{"formula": "rhombohedral TeSe₂", "sg": "R-3m", "case": "isolated sheet, 3 layers", "xc": "r2SCAN+D3(BJ)", "energy of cleavage [J m-2]": 0.3}
{"formula": "orthorhombic ScOBr", "sg": "Pmmn", "case": "isolated sheet, 1 layer", "xc": "rVV10", "energy of cleavage [J m-2]": 0.3}
{"formula": "monoclinic Pt₂ZrS₂Se₄", "sg": "Cm", "case": "isolated sheet, 2 layers", "xc": "HSE06+D3", "energy of cleavage [J m-2]": 0.3}
{"formula": "orthorhombic SiTe", "sg": "Cmc2₁", "case": "isolated sheet, 1 layer", "xc": "r2SCAN+D3(BJ)", "energy of cleavage [J m-2]": 0.3}
{"formula": "rhombohedral Sb₂SSe₂", "sg": "R3m", "case": "isolated sheet, 1 layer", "xc": "PET-OMat-S+D3(BJ) (machine-learned potential)", "energy of cleavage [J m-2]": 0.4}
{"formula": "monoclinic HfSSe", "sg": "Cm", "case": "isolated sheet, 2 layers", "xc": "PET-OMat-S+D3(BJ) (machine-learned potential)", "energy of cleavage [J m-2]": 0.4}
{"formula": "monoclinic MoWS₃Te", "sg": "Cm", "case": "isolated sheet, 1 layer", "xc": "r2SCAN+D3(BJ)", "energy of cleavage [J m-2]": 0.5}
{"formula": "GaTeSiAs", "sg": "P3m1", "case": "sheet, 4 layers", "xc": "r2SCAN+D3(BJ)", "energy of cleavage [J m-2]": 0.3}
{"formula": "β-As₂Te₃", "case": "isolated sheet, 2 layers", "xc": "DFT (LDA)", "energy of cleavage [J m-2]": 0.3}
{"formula": "SrO4Cl2", "sg": "Ccce", "case": "sheet, 2 layers", "xc": "SevenNet-l3i5+D3(BJ) (machine-learned potential)", "energy of cleavage [J m-2]": 0.4}
{"formula": "trigonal AlGeTe₃", "sg": "P-31m", "case": "isolated sheet, 2 layers", "xc": "rVV10", "energy of cleavage [J m-2]": 0.3}
{"formula": "monoclinic Hf₃Se₄Te₂", "sg": "C2/m", "case": "isolated sheet, 2 layers", "xc": "HSE06+D3", "energy of cleavage [J m-2]": 0.3}
{"formula": "monoclinic Ni₂TaS₃", "sg": "P2₁/m", "case": "isolated sheet, 2 layers", "xc": "rev-vdW-DF2", "energy of cleavage [J m-2]": 0.4}
{"formula": "Zr2S3Se", "sg": "Pmn21", "case": "sheet, 1 layer", "xc": "PET-MAD-S 1.6+D3(BJ) (machine-learned potential)", "energy of cleavage [J m-2]": 0.3}
{"formula": "orthorhombic Sn₂SSe", "sg": "Pmc2₁", "case": "isolated sheet, 4 layers", "xc": "rev-vdW-DF2", "energy of cleavage [J m-2]": 0.5}
{"formula": "NbPtS2Se2", "sg": "Pm", "case": "sheet, 1 layer", "xc": "r2SCAN+D3(BJ)", "energy of cleavage [J m-2]": 0.5}
{"formula": "monoclinic GaIn₃Se₄", "sg": "Cm", "case": "isolated sheet, 2 layers", "xc": "r2SCAN+D3(BJ)", "energy of cleavage [J m-2]": 0.3}
{"formula": "orthorhombic W₂SeTe₃", "sg": "Pmc2₁", "case": "isolated sheet, 1 layer", "xc": "r2SCAN+rVV10", "energy of cleavage [J m-2]": 0.4}
{"formula": "PtSe4", "sg": "P21/c", "case": "sheet, 1 layer", "xc": "r2SCAN+D3(BJ)", "energy of cleavage [J m-2]": 0.4}